Computed values

Compound & Symmetry & Method & Explicit (electron-phonon) part of the temperature derivative of the energy gap at 300 K [meV/K] & Electron-phonon zero-point renormalization of the band gap (fixed lattice) [meV] & Explicit electron-phonon contribution to the Eg shift at 300 K (zero-point plus thermal) [meV] \\
\hline
delafossite YCuO2 & R-3m & r2SCAN & -0.60 & -295 & -414 \\